First-principles data

monoclinic thallium strontium cerium selenide Tl3Sr2CeSe6 (C2/m) was studied in r2SCAN+rVV10, where its EFG tensor eigenvalue Vzz for Sr equals 2.32 ×10²¹ V/m², its strontium electric field gradient (EFG) asymmetry parameter equals 0.19, its absolute value of the nuclear quadrupole coupling constant of strontium equals 17.1 MHz and its highest ν_NQR(Sr) equals 2.85 MHz. Within r2SCAN, triclinic intermetallic HfZr3Nb (P-1) is found to have a per-atom electron population of the occupied Hf(5d) states of 3.0, a hafnium 5d band centre (filled states only, Fermi level at zero) of -1.49 eV, a per-atom electron population of the occupied Zr(4d) states of 3.1, a zirconium 4d band centre (filled states only, Fermi level at zero) of -1.48 eV, a per-atom electron population of the occupied Nb(4d) states of 4.3 and a niobium 4d band centre (filled states only, Fermi level at zero) of -1.54 eV.